Crystal; Symmetry; experiment; Functional; Remark; Result
ZnMn3O7; R-3; -; r2SCAN+U; -; "max. phonon frequency 729 cm⁻¹; maximum ωLO(Γ) 713 cm⁻¹; average phonon wavenumber 426 cm⁻¹; Debye temperature θD from the average phonon frequency 817 K; widest gap in the phonon density of states 0 cm⁻¹; vibrational energy at 0 K 79.2 meV per atom"
K3PS4; Pnma; -; r2SCAN+rVV10; -; "max. phonon frequency 577 cm⁻¹; maximum ωLO(Γ) 577 cm⁻¹; average phonon wavenumber 203 cm⁻¹; Debye temperature θD from the average phonon frequency 390 K; widest gap in the phonon density of states 144 cm⁻¹; vibrational energy at 0 K 37.8 meV per atom"
CdC2H3PO3·H2O; Pmn21; -; r2SCAN+rVV10; -; "max. phonon frequency 3542 cm⁻¹; maximum ωLO(Γ) 3542 cm⁻¹; average phonon wavenumber 940 cm⁻¹; Debye temperature θD from the average phonon frequency 1803 K; widest gap in the phonon density of states 1489 cm⁻¹; vibrational energy at 0 K 174.8 meV per atom"
BiFeIn2O6; R3; -; r2SCAN+U; -; "max. phonon frequency 599 cm⁻¹; maximum ωLO(Γ) 598 cm⁻¹; average phonon wavenumber 297 cm⁻¹; Debye temperature θD from the average phonon frequency 570 K; widest gap in the phonon density of states 10 cm⁻¹; vibrational energy at 0 K 55.3 meV per atom"
Ba2Nb2O7; C2/m; -; r2SCAN; -; "max. phonon frequency 904 cm⁻¹; maximum ωLO(Γ) 904 cm⁻¹; average phonon wavenumber 315 cm⁻¹; Debye temperature θD from the average phonon frequency 605 K; widest gap in the phonon density of states 300 cm⁻¹; vibrational energy at 0 K 58.7 meV per atom"
H; Pa-3; H (solid, P63/mmc): Debye temperature = 115 K (para-hydrogen); r2SCAN+rVV10; At 298 K the displacement of H is too large for harmonic theory to hold; "max. phonon frequency 4417 cm⁻¹; average phonon wavenumber 866 cm⁻¹; Debye temperature θD from the average phonon frequency 1662 K; widest gap in the phonon density of states 4143 cm⁻¹; vibrational energy at 0 K 161.1 meV per atom; specific heat cv at 298 K 19.6 J/g·K"
BaNiGe; Pnma; -; r2SCAN; -; "max. phonon frequency 313 cm⁻¹; average phonon wavenumber 134 cm⁻¹; Debye temperature θD from the average phonon frequency 258 K; widest gap in the phonon density of states 19 cm⁻¹; vibrational energy at 0 K 25.0 meV per atom; specific heat cv at 298 K 0.266 J/g·K"
SrAlSi; P-6m2; -; r2SCAN; -; "max. phonon frequency 435 cm⁻¹; average phonon wavenumber 199 cm⁻¹; Debye temperature θD from the average phonon frequency 381 K; widest gap in the phonon density of states 0 cm⁻¹; vibrational energy at 0 K 37.0 meV per atom; specific heat cv at 298 K 0.477 J/g·K"
MgTe6O13; R-3; -; r2SCAN; -; "max. phonon frequency 809 cm⁻¹; maximum ωLO(Γ) 808 cm⁻¹; average phonon wavenumber 332 cm⁻¹; Debye temperature θD from the average phonon frequency 638 K; widest gap in the phonon density of states 48 cm⁻¹; vibrational energy at 0 K 61.8 meV per atom"
TiFeRuSn; F-43m; -; r2SCAN; may be too low, without LO-TO splitting; max. phonon frequency 301 cm⁻¹
Ca5Ga6O14; Cmc21; -; r2SCAN; -; "max. phonon frequency 802 cm⁻¹; maximum ωLO(Γ) 802 cm⁻¹; average phonon wavenumber 350 cm⁻¹; Debye temperature θD from the average phonon frequency 671 K; widest gap in the phonon density of states 24 cm⁻¹; vibrational energy at 0 K 65.0 meV per atom"
Nb2PtSe2S4; C2/m; -; r2SCAN+rVV10; -; "max. phonon frequency 392 cm⁻¹; average phonon wavenumber 222 cm⁻¹; Debye temperature θD from the average phonon frequency 426 K; widest gap in the phonon density of states 0 cm⁻¹; vibrational energy at 0 K 41.3 meV per atom; specific heat cv at 298 K 0.301 J/g·K"
In2GeTe4; I-42m; -; r2SCAN+rVV10; "has imaginary modes; may be too low, without LO-TO splitting"; max. phonon frequency 186 cm⁻¹
Co5PtS8; F-43m; -; r2SCAN; -; "max. phonon frequency 442 cm⁻¹; average phonon wavenumber 258 cm⁻¹; Debye temperature θD from the average phonon frequency 495 K; widest gap in the phonon density of states 6 cm⁻¹; vibrational energy at 0 K 48.0 meV per atom; specific heat cv at 298 K 0.407 J/g·K"
La2OSeF2; P63/m; -; r2SCAN; -; "max. phonon frequency 495 cm⁻¹; average phonon wavenumber 211 cm⁻¹; Debye temperature θD from the average phonon frequency 405 K; widest gap in the phonon density of states 0 cm⁻¹; vibrational energy at 0 K 39.3 meV per atom; specific heat cv at 298 K 0.329 J/g·K"
Ba2ZnSe3; Pnma; -; r2SCAN+rVV10; -; "max. phonon frequency 226 cm⁻¹; average phonon wavenumber 115 cm⁻¹; Debye temperature θD from the average phonon frequency 220 K; widest gap in the phonon density of states 0 cm⁻¹; vibrational energy at 0 K 21.4 meV per atom; specific heat cv at 298 K 0.252 J/g·K"